DFT results

At the DFT-r2SCAN level, MgIr2Al (space group Fm-3m) shows a unit cell volume (Z = 4) of 222.2 Å³.
At the rev-vdW-DF2 level, fcc Ir shows a unit cell volume (4 atoms) of 57.32 Å³.
At the r²SCAN+rVV10 level, K2SrAu4 (space group R-3m) shows a unit cell volume (hexagonal axes, 21 atoms) of 550.8 Å³.
According to DFT-PBEsol, CaTlSbBr2Cl4 (space group C2) has a unit cell volume (18 atoms) of 594.1 Å³.